K$_2$PtS$_2$ (space group Immm, orthorhombic) (at a temperature of 300 K) was studied in r2SCAN, where its median phonon mean free path for heat conduction equals 16 nm, its κ-weighted median phonon speed equals 2.3 km/s and its median τ$_{ph}$ (heat carriers) equals 6.5 ps.

Hf$_3$Sn (space group P6$_3$/mmc, hexagonal) was studied in r2SCAN+rVV10, where its magnetic moment equals 0.0 μ_B/atom.